Simulation summary

r2SCAN+U shifted to the HSE06 gap run on LiTb2FeO6 [R-3] finished: n_⊥c (λ = 589 nm) = 2.75, index of refraction along c at a wavelength of 589 nm = 2.76